Simulation summary

| Formula | Symmetry | System | Method | Remark | Energy of formation [eV] |
|---|---|---|---|---|---|
| monoclinic Cr₅Te₈ | C2/m, #12 | neutral Cr vacancy (VCr) (site 2 of 3), Te-rich environment, 26 atoms per supercell | MACE-MPA-0 (machine-learned potential) | - | 0.63 |
| AgCuO | Cmme, #67 | neutral Cu antisite on the Ag site (CuAg), pure-element reservoirs, 24-atom supercell | TPSS | doubtful: it includes the strain energy of another functional's geometry | -0.27 |